Simulation summary

Crystal; Space group; Theory; Result
Hg4Ti6Ta4O25; P2; r2SCAN+U; "unit cell volume 482.8 Å³; number of atoms in the cell 39"
kyawthuite (BiO₄Sb); -; r2SCAN+D4; "unit cell volume 310.8 Å³; number of formula units Z 4; volume per atom 12.95 Å³"
Cd₃MgSeTe₃; P3m1; M06-SX; "unit cell volume 263.0 Å³; number of formula units Z 1"
NSY₂; R3̄m; r²SCAN; unit cell volume (hexagonal axes, 12 atoms) 212.6 Å³
O₄WZn₂; C2/c; PBEsol; "unit cell volume (Z = 4) 371.2 Å³; volume per atom 13.26 Å³"
C₅NbZr₅; C2/m; HSE06; "unit cell volume 299.8 Å³; number of formula units Z 2"
Mg₄SeTe₃; P3m1; LDA; "unit cell volume 244.9 Å³; number of formula units Z 1"
RhSi₆Sr; P4/mmm; PET-MAD-S 1.6 (machine-learned potential); "unit cell volume (8 atoms) 136.8 Å³; volume per atom 17.09 Å³"